{"compound": "D024 Pd3Ti", "space_group": "P6_3/mmc, hexagonal", "method": "r²SCAN", "energy above hull [meV/atom]": 0.0, "cohesive energy [eV/atom]": 4.90, "states at Fermi level [per eV per atom]": 0.31, "unenhanced Sommerfeld coefficient [mJ/(mol K²)]": 2.88, "density [g/cm³]": 10.33}
{"compound": "Cu3Pt2Co2", "space_group": "C2/m, monoclinic", "system": "+1.5% equibiaxial strain in (001), other strain components zero", "method": "PBEsol+DMFT", "electronic heat capacity coefficient γ [mJ/(mol K²)]": 177.31}